Computed values

When SrCr2Al9 (P6/mmm) is calculated with DFT (PBE), the unit cell volume is 221.0 Å³ and the number of formula units Z is 1. When Ti4Fe5Ga (P4/mmm) is calculated with DFT (PBEsol), the cell volume is 122.1 Å³ and the number of atoms in the cell is 10. When L21 CrCo2Ge is calculated with SevenNet-0 (machine-learned potential), the unit cell volume is 188.6 Å³ and the number of atoms in the cell is 16. We ran r2SCAN meta-GGA on CuSnCl6 (R-3) and found that its unit-cell volume (hexagonal axes) is 548.5 Å³ and its number of atoms in the cell is 24. When InAl3Sb4 (Pmm2) is calculated with PET-OMAD-S+D3(BJ) (machine-learned potential), the unit cell volume is 234.9 Å³ and the number of atoms in the cell is 8. When α-MnS (Fm-3m) is calculated with DFT (PBEsol) (remark: not the ground state), the unit cell volume is 122.5 Å³ and the number of formula units Z is 4. When Mg2SnSeI4 (Cmcm) is calculated with r2SCAN meta-GGA, the conventional cell volume is 1371 Å³, the number of atoms in the cell is 32 and the volume per atom is 42.83 Å³. When Ba7Sr8CaO16 (R-3m) is calculated with r²SCAN0, the volume of the unit cell (hexagonal axes, 96 atoms) is 1774 Å³ and the volume per atom is 18.48 Å³. When Li2CaSi4S4 (P-3m1) is calculated with HSEsol, the volume of the unit cell is 220.2 Å³ and the number of formula units Z is 1. When K2TaNbO6 (R3m) is calculated with PET-OMat-S (machine-learned potential), the cell volume (hexagonal axes) is 401.1 Å³, the number of formula units Z is 3 and the volume per atom is 13.37 Å³. When Rb2AgTaS4 (Fddd) is calculated with PET-OMAD-S (machine-learned potential), the cell volume V (Z = 8) is 1852 Å³ and the volume per atom is 28.94 Å³. When CsRbK4Br6 (C2/m) is calculated with DFT-LDA, the cell volume V (Z = 2) is 825.8 Å³ and the volume per atom is 34.41 Å³.